[LDA] PdCo5Ge3 (space group Amm2) (remark: another spin order may be lower): total magnetic moment = 3.54 μB/formula unit
[r2SCAN+D4] CoPt3 (space group Pm-3m): total magnetic moment = 3.07 μB/formula unit